Simulation summary

copper tantalum oxide (Cu2Ta4O11) (C2/c, monoclinic) by r2SCAN → energy above the convex hull 34 meV/atom, energy of cohesion 6.77 eV/atom, mass density 8.18 g/cm^3, ΔHf (incl. SOC) -2.597 eV/atom
sodium beryllium gallium chloride (NaBeGaCl4) (P2_1/m, monoclinic) by r2SCAN → energy above the convex hull 73 meV/atom, energy of cohesion 3.36 eV/atom, mass density 2.43 g/cm^3
cesium gallium hydride (CsGaH4) (P4_2/nmc, tetragonal) by r2SCAN → energy above the convex hull 0.0 meV/atom, energy of cohesion 2.42 eV/atom, mass density 2.84 g/cm^3
PdF2-type NiF2 by r2SCAN+U → energy above the convex hull 41 meV/atom, mass density 5.28 g/cm^3; vs lab value: NiF2 (P42/mnm): density = 4.72 g/cm³ (pycnometry in benzene)
Na3Ni(CO3)(PO4) (P2_1/m, monoclinic) by r2SCAN+U → energy above the convex hull 0.0 meV/atom, mass density 3.18 g/cm^3
C6H4BClFIO2 (P-1, triclinic) by r2SCAN+rVV10 → energy above the convex hull 357 meV/atom, energy of cohesion 4.94 eV/atom, mass density 2.51 g/cm^3, ΔHf (incl. SOC) -0.491 eV/atom
C10H18O5 (C2, monoclinic) by r2SCAN+rVV10 → energy above the convex hull 179 meV/atom, energy of cohesion 4.43 eV/atom, mass density 1.40 g/cm^3
CoBPO4(OH)2 (P3_121, trigonal) by r2SCAN+U → energy above the convex hull 0.0 meV/atom, mass density 3.23 g/cm^3
Cs4ZnP2 (R-3m) by r2SCAN+rVV10 → energy above the convex hull 0.0 meV/atom, energy of cohesion 2.23 eV/atom, mass density 3.74 g/cm^3
rubidium protactinium tungsten oxide (RbPaWO6) (Imma, orthorhombic) by r2SCAN → energy above the convex hull 60 meV/atom, energy of cohesion 6.47 eV/atom, mass density 6.24 g/cm^3, ΔHf (incl. SOC) -2.904 eV/atom
Ca3CdCl8 (R-3m) by r2SCAN+rVV10 → energy above the convex hull 31 meV/atom, energy of cohesion 3.97 eV/atom, mass density 2.68 g/cm^3
Sc(ClO4)2(OH)·H2O (P2_1/c, monoclinic) by r2SCAN+rVV10 → energy above the convex hull 70 meV/atom, energy of cohesion 3.56 eV/atom, mass density 2.53 g/cm^3
potassium calcium palladium fluoride (KCaPdF6) (Imma, orthorhombic) by r2SCAN → energy above the convex hull 62 meV/atom, energy of cohesion 4.12 eV/atom, mass density 3.54 g/cm^3
antifluorite Li2S (Fm-3m, cubic) by r2SCAN → energy above the convex hull 0.0 meV/atom, energy of cohesion 3.55 eV/atom, mass density 1.66 g/cm^3; vs lab value: cohesive energy = 247.9 kcal/mol, density = 1.66 g/cm³ (given as specific gravity)
rubidium calcium fluoride (Rb2CaF4) (I4/mmm, tetragonal) by r2SCAN → energy above the convex hull 6 meV/atom, energy of cohesion 4.49 eV/atom, mass density 3.48 g/cm^3
lithium yttrium bismuth selenide (Li3YBi2Se6) (C2/m, monoclinic) by r2SCAN → energy above the convex hull 4 meV/atom, energy of cohesion 3.58 eV/atom, mass density 5.77 g/cm^3, ΔHf (incl. SOC) -1.143 eV/atom
C24H18Cl4Mn2N12 (P-1, triclinic) by r2SCAN+rVV10 → energy above the convex hull 230 meV/atom, energy of cohesion 5.07 eV/atom, mass density 1.76 g/cm^3
VSb2F8 (C2/c) by r2SCAN+U → energy above the convex hull 107 meV/atom, mass density 3.75 g/cm^3, ΔHf (incl. SOC) -2.559 eV/atom
FrCa(CO3)F (P-62m, hexagonal) by r2SCAN → energy above the convex hull 0.0 meV/atom, mass density 4.88 g/cm^3, ΔHf (incl. SOC) -2.577 eV/atom
rubidium magnesium protactinium oxide (Rb3Mg2PaO6) (C2/m, monoclinic) by r2SCAN → energy above the convex hull 126 meV/atom, energy of cohesion 5.04 eV/atom, mass density 5.72 g/cm^3, ΔHf (incl. SOC) -2.625 eV/atom
silver phosphide (AgP10) (P-1, triclinic) by r2SCAN+rVV10 → energy above the convex hull 4 meV/atom, energy of cohesion 3.53 eV/atom, mass density 2.90 g/cm^3
TbHI2 (R3m) by r2SCAN+rVV10 (remark: 4f levels left out) → energy above the convex hull 0.0 meV/atom, mass density 6.47 g/cm^3, ΔHf (incl. SOC) -1.398 eV/atom
magnesium nickel manganese oxide (MgNiMn3O8) (R-3m, rhombohedral) by r2SCAN+U → energy above the convex hull 43 meV/atom, mass density 4.47 g/cm^3
Tl2TiTe3O12 (C2, monoclinic) by r2SCAN → energy above the convex hull 0.0 meV/atom, energy of cohesion 4.21 eV/atom, mass density 6.60 g/cm^3, ΔHf (incl. SOC) -1.409 eV/atom